Simulation summary

| Compound | Symmetry | System | Method | Remark | Formation energy [eV/atom] |
|---|---|---|---|---|---|
| Ag2RuCl6 | P-1 | - | r2SCAN+rVV10 | - | -0.8 |
| Hf2CoIrNi2Si6 | R3m | 2 + 2 superlattice | PET-OMat-S (machine-learned potential) | - | -0.6 |
| NaMg2AlS4 | I-42m | - | DFT-LDA | doubtful: it includes the strain energy of another functional's geometry | -1.4 |
| TiTcIrSn | F-43m | - | r2SCAN meta-GGA | - | -0.6 |
| LaHfSbO6 | P312 | - | r2SCAN meta-GGA | - | -3.0 |
| CaZn2P2 | P-3m1 | - | LAK | - | -0.9 |
| Sc0.5In0.5NbO4 | P2/c | random alloy | r2SCAN meta-GGA | - | -2.9 |
| Fe4Co8Ga3Ge | Pm-3m | - | r2SCAN meta-GGA | - | -0.3 |
| Y3InN | Pm-3m | - | r2SCAN meta-GGA | - | -1.2 |
| Ni5B2 | Cmmm | spins ferromagnetic | r2SCAN meta-GGA | - | -0.1 |
| Zr2S3Te | Pmn21 | - | r2SCAN+rVV10 | - | -1.7 |
| AgNiTe | F-43m | - | r2SCAN meta-GGA | - | 0.0 |
| Cs2HgCdF6 | Fm-3m | - | r2SCAN meta-GGA | - | -2.5 |
| WMoTe4 | P-6m2 | - | HSE06+D3 | - | -0.2 |
| Zr5PtFe4 | P4/mmm | spins ferromagnetic | GGA-PBEsol | - | -0.4 |
| WAl2Mo2C5 | R3m | - | RPA@r2SCAN | - | 0.2 |
| ThZrF8 | P21/c | - | r2SCAN meta-GGA | - | -4.3 |
| Ba2GaTaO6 | R-3m | - | r2SCAN meta-GGA | - | -3.0 |
| Sc3ZnIn3 | C2/m | - | r2SCAN meta-GGA | - | -0.4 |
| Nb12ZnSn3 | Pmmm | - | r2SCAN meta-GGA | - | -0.2 |
| Ni6Pd5Pt | Immm | - | r2SCAN meta-GGA | - | 0.0 |
| BaCd(CO3)2 | R-3 | - | r2SCAN meta-GGA | - | -1.9 |
| Ir2SiS3 | P21 | - | HSE06 hybrid DFT | - | -0.7 |
| ScRuMoO6 | P-421m | - | r2SCAN meta-GGA | - | -2.2 |
| La2AlCd | P4/mmm | - | RPA@r2SCAN | - | -0.4 |
| KV2O4(IO3)3 | Ima2 | - | BEEF-vdW | - | -1.2 |
| Gd3Mg2Au3In | Amm2 | - | r2SCAN meta-GGA | - | -0.8 |
| IrSbP | P21/c | - | HSE06 hybrid DFT | - | -0.7 |
| Ca8Bi4H2O | I4/mmm | - | r2SCAN+rVV10 | - | -1.3 |
| MgAg4P2 | P42/mnm | - | HSE06 hybrid DFT | doubtful: it includes the strain energy of another functional's geometry | -0.1 |
| LaSbS3 | P21/c | - | r2SCAN+rVV10 | - | -1.4 |
| RbNaFeCl4 | P21 | - | r2SCAN+U+rVV10 | - | -1.7 |